Computed values

Task: estimate the r²SCAN result for CaY<sub>2</sub>Rh<sub>2</sub> (P4/mbm).
Answer: 3d-projected local density of states at the Fermi level per eV per calcium atom 0.28, 4d-projected local density of states at the Fermi level per eV per yttrium atom 0.56 and 4d-projected local density of states at the Fermi level per eV per rhodium atom 0.38

Task: estimate the r²SCAN result for LaMn<sub>4</sub>Sb<sub>12</sub> (Im-3).
Answer: 5d-projected local density of states at the Fermi level per eV per lanthanum atom 0.57, 4f-projected local density of states at the Fermi level per eV per lanthanum atom 0.14, 3d-projected local density of states at the Fermi level per eV per manganese atom 0.51, 5s-projected local density of states at the Fermi level per eV per antimony atom 0.036 and 5p-projected local density of states at the Fermi level per eV per antimony atom 0.28

Q: What does r²SCAN give for Gd<sub>2</sub>Sc<sub>2</sub>Tl<sub>2</sub>O (I4/mmm)?
A: The 5d-projected local density of states at the Fermi level per eV per gadolinium atom is 0.40, the 4f-projected local density of states at the Fermi level per eV per gadolinium atom is 0.021, the 3d-projected local density of states at the Fermi level per eV per scandium atom is 0.12, the 6s-projected local density of states at the Fermi level per eV per thallium atom is 0.005, the 6p-projected local density of states at the Fermi level per eV per thallium atom is 0.18 and the 2p-projected local density of states at the Fermi level per eV per oxygen atom is 0.016.

Task: estimate the r²SCAN result for ZrPd<sub>2</sub>Pt (Cmcm).
Answer: 4d-projected local density of states at the Fermi level per eV per zirconium atom 0.26, 4d-projected local density of states at the Fermi level per eV per palladium atom 0.16 and 5d-projected local density of states at the Fermi level per eV per platinum atom 0.14

Q: What does r²SCAN give for Sr3Zn2In2 (C2/m)?
A: The 4d-projected local density of states at the Fermi level per eV per strontium atom is 0.57, the 3d-projected local density of states at the Fermi level per eV per zinc atom is 0.006, the 5s-projected local density of states at the Fermi level per eV per indium atom is 0.023 and the 5p-projected local density of states at the Fermi level per eV per indium atom is 0.80.

Task: estimate the r²SCAN result for La2Pt3CuSn4 (P-4m2).
Answer: 5d-projected local density of states at the Fermi level per eV per lanthanum atom 0.63, 4f-projected local density of states at the Fermi level per eV per lanthanum atom 0.11, 5d-projected local density of states at the Fermi level per eV per platinum atom 0.21, 3d-projected local density of states at the Fermi level per eV per copper atom 0.10, 5s-projected local density of states at the Fermi level per eV per tin atom 0.042 and 5p-projected local density of states at the Fermi level per eV per tin atom 0.34

Q: What does r²SCAN give for MgRh<sub>3</sub>Zn<sub>2</sub> (P4/mmm)?
A: The 4d-projected local density of states at the Fermi level per eV per rhodium atom is 0.68 and the 3d-projected local density of states at the Fermi level per eV per zinc atom is 0.022.

Q: What does r²SCAN+rVV10 give for PaHTeBr (R3m)?
A: The 6d-projected local density of states at the Fermi level per eV per protactinium atom is 0.14, the 5f-projected local density of states at the Fermi level per eV per protactinium atom is 1.93, the 1s-projected local density of states at the Fermi level per eV per hydrogen atom is 0.00, the 5s-projected local density of states at the Fermi level per eV per tellurium atom is 0.005, the 5p-projected local density of states at the Fermi level per eV per tellurium atom is 0.066 and the 4p-projected local density of states at the Fermi level per eV per bromine atom is 0.030.

Task: estimate the r²SCAN result for CrIr<sub>2</sub>Zn<sub>2</sub> (I4/mmm).
Answer: 3d-projected local density of states at the Fermi level per eV per chromium atom 0.65, 5d-projected local density of states at the Fermi level per eV per iridium atom 0.27 and 3d-projected local density of states at the Fermi level per eV per zinc atom 0.005

Task: estimate the r²SCAN result for Ta<sub>4</sub>MnFe<sub>3</sub> (P4/mmm).
Answer: 5d-projected local density of states at the Fermi level per eV per tantalum atom 0.48, 3d-projected local density of states at the Fermi level per eV per manganese atom 0.32 and 3d-projected local density of states at the Fermi level per eV per iron atom 0.43

Q: What does r²SCAN give for Mg<sub>3</sub>WIr<sub>4</sub> (P4/mmm)?
A: The 5d-projected local density of states at the Fermi level per eV per tungsten atom is 0.35 and the 5d-projected local density of states at the Fermi level per eV per iridium atom is 0.19.

Q: What does r²SCAN give for tetragonal Ga2CuNiY (I-4m2)?
A: The 4d-projected local density of states at the Fermi level per eV per yttrium atom is 0.91, the 3d-projected local density of states at the Fermi level per eV per nickel atom is 0.76, the 3d-projected local density of states at the Fermi level per eV per copper atom is 0.15, the 4s-projected local density of states at the Fermi level per eV per gallium atom is 0.048 and the 4p-projected local density of states at the Fermi level per eV per gallium atom is 0.45.

Task: estimate the r²SCAN result for VCrB<sub>3</sub> (Cmcm).
Answer: 3d-projected local density of states at the Fermi level per eV per vanadium atom 0.74, 3d-projected local density of states at the Fermi level per eV per chromium atom 1.02 and 2p-projected local density of states at the Fermi level per eV per boron atom 0.060

Task: estimate the r²SCAN result for NbPd<sub>3</sub>Al<sub>2</sub> (P4/mmm).
Answer: 4d-projected local density of states at the Fermi level per eV per niobium atom 1.50, 4d-projected local density of states at the Fermi level per eV per palladium atom 0.32 and 3p-projected local density of states at the Fermi level per eV per aluminum atom 0.35

Task: estimate the r²SCAN result for TbNi4Au (F-43m).
Answer: 5d-projected local density of states at the Fermi level per eV per terbium atom 0.43, 3d-projected local density of states at the Fermi level per eV per nickel atom 0.96 and 5d-projected local density of states at the Fermi level per eV per gold atom 0.081

Q: What does r²SCAN give for Mg<sub>2</sub>ZnAl<sub>3</sub> (Cm)?
A: The 3d-projected local density of states at the Fermi level per eV per zinc atom is 0.007 and the 3p-projected local density of states at the Fermi level per eV per aluminum atom is 0.24.